cubic AlPdTiLi (space group F-43m, #216) by GGA-PBEsol -> unit cell volume (Z = 4) 225.9 Å³, volume per atom 14.12 Å³
trigonal Ag<sub>2</sub>BaTe<sub>2</sub> (space group P-3m1, #164) by HSE06 hybrid DFT -> unit cell volume (Z = 1) 157.9 Å³
rhombohedral ordered AlP<sub>0.5</sub>Sb<sub>0.5</sub> (space group R3m, #160) by PET-OMAD-S+D3(BJ) (machine-learned potential) -> cell volume V (hexagonal axes, 12 atoms) 284.9 Å³, volume per atom 23.75 Å³
cubic ordered GaSb<sub>0.75</sub>P<sub>0.25</sub> (space group P-43m, #215) by WC -> unit cell volume (8 atoms) 214.7 Å³
3R-InCuO<sub>2</sub> by SevenNet-0 (machine-learned potential) -> volume of the unit cell (hexagonal axes) 170.5 Å³, number of atoms in the cell 12
cubic Fe<sub>3</sub>Cr (space group Pm-3m, #221) by MACE-MPA-0 (machine-learned potential) -> unit cell volume (Z = 1) 43.32 Å³
orthorhombic SnSSe (space group Ima2, #46) by r2SCAN+rVV10 -> unit cell volume 371.5 Å³, number of atoms in the cell 12
monoclinic CdSe<sub>2</sub>O<sub>5</sub> (space group C2/c, #15) by r2SCAN+rVV10 -> unit cell volume 468.8 Å³, number of atoms in the cell 32
monoclinic BiNaO<sub>2</sub> (space group C2/c, #15) by r2SCAN meta-GGA -> cell volume 248.2 Å³, number of formula units Z 4
monoclinic Cd<sub>11</sub>GaC<sub>12</sub>N<sub>24</sub> (space group C2/m, #12) by B3LYP -> conventional cell volume (96 atoms) 1310 Å³
monoclinic Al<sub>2</sub>Ga<sub>3</sub>N<sub>4</sub>P (space group Cm, #8) by r2SCAN meta-GGA -> unit cell volume (Z = 2) 247.9 Å³
MgZrIrCu (space group F-43m) by r2SCAN meta-GGA -> unit cell volume (16 atoms) 260.5 Å³
Ba2Sr2Se3Te (space group I4/mmm) by GGA-PBEsol -> unit cell volume (16 atoms) 553.3 Å³, volume per atom 34.58 Å³
trigonal PtRh<sub>2</sub>Mn<sub>3</sub> (space group P-3m1, #164) by PET-OMat-S (machine-learned potential) -> volume of the unit cell (Z = 2) 173.2 Å³
orthorhombic In<sub>2</sub>BN<sub>2</sub>As (space group Imm2, #44) by GGA-PBEsol -> unit cell volume (Z = 2) 176.3 Å³
BiSbTeSe2 (space group P21/m) by r2SCAN+rVV10 -> cell volume (Z = 2) 300.8 Å³, volume per atom 30.08 Å³
SnS2 (space group Fd-3m) by GGA-PBEsol -> cell volume V 1110 Å³, number of atoms in the cell 48
ScCoC2 (space group P4/nmm) by r2SCAN meta-GGA -> unit-cell volume (Z = 2) 80.00 Å³, volume per atom 10.00 Å³
rhombohedral Y<sub>2</sub>MgSiO<sub>6</sub> (space group R-3, #148) by GGA-PBEsol -> volume of the conventional unit cell (hexagonal axes) 306.3 Å³, number of atoms in the cell 30, volume per atom 10.21 Å³
tetragonal Ba<sub>2</sub>AsO<sub>4</sub>F (space group P4/nmm, #129) by r2SCAN meta-GGA -> unit-cell volume (16 atoms) 335.7 Å³, volume per atom 20.98 Å³
Nd2H2I3Br (space group P3m1) by r2SCAN+rVV10 -> unit cell volume 218.6 Å³, number of formula units Z 1, volume per atom 27.33 Å³
orthorhombic GaNi<sub>2</sub>La<sub>2</sub> (space group Cmmm, #65) by r2SCAN+SOC -> volume of the conventional unit cell (Z = 2) 215.1 Å³
ZnHg3Se4 (space group P-43m) by GGA-PBE -> cell volume 230.0 Å³, number of formula units Z 1
trigonal ordered PbI<sub>1.5</sub>Br<sub>0.5</sub> (space group P-3m1, #164) by PET-MAD-S 1.6 (machine-learned potential) -> cell volume V 219.9 Å³, number of atoms in the cell 6